rhombohedral Ni3AuAs8 [No. 148]
functional: r²SCAN
atomic volume: 16.8 A^3/atom

TiTaCN [P4/mmm]
functional: GGA-PBEsol
atomic volume: 10.2 A^3/atom

monoclinic NiSnO2(OH)2 [No. 7]
functional: r²SCAN+rVV10
atomic volume: 9.7 A^3/atom

cubic Cs2NiBr6 [No. 225]
functional: GGA-PBE
atomic volume: 36.1 A^3/atom

Sr3S2I2 [R-3m]
functional: r²SCAN+rVV10
atomic volume: 33.8 A^3/atom

GaMo3Te3 [P63/m]
functional: r²SCAN
atomic volume: 24.9 A^3/atom

KPtCd4As2 [R-3m]
functional: r²SCAN
atomic volume: 25.5 A^3/atom

skutterudite CeOs4P12
functional: GGA-PBEsol
atomic volume: 15.3 A^3/atom

hexagonal Hf9Re4Al [No. 194]
functional: r²SCAN
atomic volume: 19.8 A^3/atom

RbSr2InBr6 [P21/m]
functional: r²SCAN+rVV10
atomic volume: 35.3 A^3/atom

tetragonal TiSiC2 [No. 115], ε_biax = -2% in the (110) plane
functional: LDA
atomic volume: 11.2 A^3/atom

LaB4N5 [P21]
functional: r²SCAN+rVV10
atomic volume: 10.9 A^3/atom

orthorhombic YAgSe2 [No. 19]
functional: r²SCAN
atomic volume: 24.9 A^3/atom

MgMn2Ni3Si3 [Pnma]
functional: r²SCAN
atomic volume: 12.7 A^3/atom

monoclinic ordered BTe0.25Se0.75 [No. 6]
functional: HSE06+D3
atomic volume: 16.7 A^3/atom

hexagonal LaAuSn [No. 194]
functional: r²SCAN
atomic volume: 26.9 A^3/atom

trigonal SrAl2Si2 [No. 164]
functional: LDA
atomic volume: 21.6 A^3/atom

tetragonal ordered AlP0.5As0.5 [No. 115], ε_biax = +1.5% in the (001) plane
functional: RPBE
atomic volume: 22.9 A^3/atom

rhombohedral ordered CoSe1.5S0.5 [No. 148]
functional: r²SCAN
atomic volume: 16.3 A^3/atom

rhombohedral Hf3ON2 [No. 166]
functional: r²SCAN
atomic volume: 11.7 A^3/atom

BaCd5 [P6/mmm]
functional: GGA-PBEsol
atomic volume: 25.3 A^3/atom

tetragonal HfScN2 [No. 123]
functional: GGA-PBEsol
atomic volume: 11.2 A^3/atom

LiBaAs [P-6m2]
functional: SevenNet-0 (machine-learned potential)
atomic volume: 28.0 A^3/atom

cubic VReRhGa [No. 216]
functional: r²SCAN
atomic volume: 13.7 A^3/atom